First-principles data

[r2SCAN] YGe in Pnma: average atomic basin volume of yttrium from Bader analysis = 17.2 Å³, average atomic basin volume of germanium from Bader analysis = 28.2 Å³
[r2SCAN] Nb4Mo2Sn3C3 in C2/c: average atomic basin volume of niobium from Bader analysis = 13.6 Å³, average atomic basin volume of molybdenum from Bader analysis = 14.6 Å³, average atomic basin volume of tin from Bader analysis = 23.1 Å³, average atomic basin volume of carbon from Bader analysis = 10.9 Å³
[r2SCAN] NaLi2BO3 in P21/c: average atomic basin volume of sodium from Bader analysis = 8.4 Å³, average atomic basin volume of lithium from Bader analysis = 2.9 Å³, average atomic basin volume of boron from Bader analysis = 1.7 Å³, average atomic basin volume of oxygen from Bader analysis = 17.2 Å³
[r2SCAN] Ta14W in P42/mnm: average atomic basin volume of tantalum from Bader analysis = 18.1 Å³, average atomic basin volume of tungsten from Bader analysis = 21.2 Å³
[r2SCAN] Gd3Ru in Pnma: average atomic basin volume of gadolinium from Bader analysis = 25.4 Å³, average atomic basin volume of ruthenium from Bader analysis = 33.4 Å³
[r2SCAN] cubic DyH2: average atomic basin volume of dysprosium from Bader analysis = 17.0 Å³, average atomic basin volume of hydrogen from Bader analysis = 8.9 Å³
[r2SCAN] Mn2ZnN in R3m: average atomic basin volume of manganese from Bader analysis = 11.0 Å³, average atomic basin volume of zinc from Bader analysis = 16.1 Å³, average atomic basin volume of nitrogen from Bader analysis = 10.0 Å³
[r2SCAN] Y3RhIr2In2Ge in Amm2: average atomic basin volume of yttrium from Bader analysis = 14.8 Å³, average atomic basin volume of rhodium from Bader analysis = 21.6 Å³, average atomic basin volume of iridium from Bader analysis = 27.8 Å³, average atomic basin volume of indium from Bader analysis = 21.6 Å³, average atomic basin volume of germanium from Bader analysis = 18.4 Å³
[r2SCAN+rVV10] In3AlAs4 in P-43m: average atomic basin volume of indium from Bader analysis = 23.0 Å³, average atomic basin volume of aluminum from Bader analysis = 7.8 Å³, average atomic basin volume of arsenic from Bader analysis = 34.0 Å³
[r2SCAN] Cu3SnS4 in P-43m: average atomic basin volume of copper from Bader analysis = 13.4 Å³, average atomic basin volume of tin from Bader analysis = 18.4 Å³, average atomic basin volume of sulfur from Bader analysis = 23.7 Å³